compound & symmetry & theory & unit cell volume [Å³] & number of atoms in the cell & volume per atom [Å³] \\
\hline
YTlPbI6 & P312 & PBEsol & 396.8 & 9 & 44.09 \\
Ta2Rh3 & Fdd2 & r2SCAN & 616.2 & 40 & 15.41 \\